Calculated properties

CuGaSe2(110) [I-42d]/GaP(110) [F-43m] heterojunction by r2SCAN+rVV10 with dielectric-dependent hybrid r2SCAN band edges (remark: this method missed its lab check) => conduction band offset ΔEc (positive if lower in the substrate) -0.70 eV
Ga3BAs4 (space group R3m) by r2SCAN => softest optical mode frequency at q = 0 (negative if unstable) 55.57 cm⁻¹, mean phonon thermal conductivity κph at a temperature of 300 K 20.39 W m⁻¹ K⁻¹, in-plane (⊥ c) lattice thermal conductivity at 300 K 21.10 W m⁻¹ K⁻¹, Tr(κL)/3 at 300 K with zero isotopic mass variance 20.78 W m⁻¹ K⁻¹
Be4SiAs2Se3(100) surface (space group #119) by r2SCAN => surface energy σ 0.79 J/m2
YMoO4 (space group C2/c) by r2SCAN+U => average spin moment ms per Mo site including the moments it induces 1 Bohr magnetons
RuRhPt (space group Imm2) by r2SCAN => average volume per atom 14.1 Å3/atom
BaAl2Po4 (space group #97) by r2SCAN+rVV10 => CBM effective mass 0.27 mₑ
VNi2Zn(110) surface (space group #123), 9.0 Å film by HISS => density of electronic states g(E) within roughly 0.2 eV on either side of the Fermi level 0.409 states/eV per atom
RbK2CmV2O8 (space group #164) by r2SCAN => me* (DOS) 2.7 mₑ, effective density of states in the conduction band at 300 K 1.1e+20 cm^-3, energy of the next same-spin conduction band above the lowest conduction band 0.00 eV, hole effective mass 9.5 mₑ, hole density-of-states effective mass 12 mₑ, NV (300 K) 9.9e+20 cm^-3
CaHfO3 (space group R-3), at 300 K by r2SCAN => cubic-to-harmonic force ratio in percent at classical thermal displacements 14, % of heat-carrying phonon scattering from 4ph processes 3, tunnelling contribution as a percentage of thermal conductivity 3
Mg9Pd11Ga4 (space group #65) by r2SCAN => partial DOS of Pd 4d states at EF per eV and Pd atom 0.16, partial DOS of Ga 4s states at EF per eV and Ga atom 0.067, partial DOS of Ga 4p states at EF per eV and Ga atom 0.35
β-MnB4O7(110) surface, terminated by B over O, from the bulk band edges by r2SCAN+U => surface ionization potential 6.02 eV
PbCl6F2 (space group #2) by r2SCAN+rVV10 => calculated electronic band gap 0.97 eV
Hf2ZrPd4Si4 (space group #71) by r2SCAN => average atomic basin volume of hafnium from Bader analysis 13.3 Å³, average atomic basin volume of zirconium from Bader analysis 15.4 Å³, average atomic basin volume of palladium from Bader analysis 17.8 Å³, average atomic basin volume of silicon from Bader analysis 15.5 Å³
BaCuSi2P3 (space group #11), V_Si center, in the growth that favours it most by r2SCAN with HSE06 band edges (remark: further charges may be stable) => formation energy ΔEf with the Fermi level at the center of the bandgap 1.89 eV
Ca2PtPd3Si4 (space group #115), neutral Ca_Pd center (4-fold site), 40-atom cell by r2SCAN+SOC => density of electronic states g(E) within roughly 0.4 eV on either side of the Fermi level 0.399 states/eV per atom
Mg2Sc3TiS8(01-12) surface (space group #166) by r2SCAN => workfunction 4.50 eV
Sr2AuGe3 (space group #69) by r2SCAN => ρλ figure of merit along the worst transport axis 132 ×10⁻¹⁶ Ω m²
LiSrSbS3 (space group #14) by r2SCAN => elastic modulus c11 66.5 GPa, elastic modulus c12 15.2 GPa, elastic modulus c13 17.3 GPa, elastic modulus c22 58.5 GPa, elastic modulus c23 23.9 GPa, elastic modulus c33 43.2 GPa
Ni2Pt5Zn (space group #55) by r2SCAN + SOC => spin magnetisation 0.29 T
ordered Cs1.5K0.5WO4 (space group #164) by r2SCAN+U => E_form -2.33 eV/atom
TiVGe (space group #189) by PBEsol+SOC (remark: doubtful: it includes the strain energy of another functional's geometry) => ΔE relative to P4/nmm 110.0 meV/atom
cebaite Ba3Ce2(CO3)5F2 by HSE06 => maximum absolute site-projected moment within Ce spheres 0.95 Bohr magnetons
GdBiOSe2 (space group P4/nmm) by r2SCAN+rVV10 => E_above_hull 40 meV/atom, cohesive energy Ec 4.89 eV/atom, ρ 7.60 g cm⁻³, E_form (SOC) -1.826 eV/atom
ZrPbO4 (space group #88) by MS-PBEl => E_form -2.01 eV/atom